First-principles data

(010) CrB-type YSi surface by r2SCAN (remark: on (010), next to Si and Y) -> E_ads(dissociated N2, adjacent fragments, r2SCAN) -1.91 eV